First-principles data

AgHgRbTe₂ [Cccm]; HSEsol; magnetic moment 0.00 μB/formula unit
NbGeAs [P4/nmm]; r2SCAN+rVV10; magnetic moment 0.00 μB/formula unit
Pd2PtS [Cmcm]; r²SCAN; magnetic moment 0.00 μB/formula unit
Fe₂NNiZn [P4/mmm]; HSE06 (remark: another spin order may be lower); magnetic moment 5.36 μB/formula unit